With PBE0, we obtain for monoclinic Mg2Na3SbO6 [C2/m] a band gap by PBE0 of 5.88 eV. With PBE0, we obtain for baddeleyite-type scandium oxide fluoride a band gap by PBE0 of 7.17 eV.